First-principles data

4H-Au [P6_3/mmc] | PBEsol with spin–orbit coupling | median phonon energy weighted by contribution to the resistivity at 77 K 8.6 meV
LaNi2In2 [C2/m] | r²SCAN | median phonon energy weighted by contribution to the resistivity at 77 K 10 meV
B2 ScCu | r²SCAN | median phonon energy weighted by contribution to the resistivity at 77 K 8.0 meV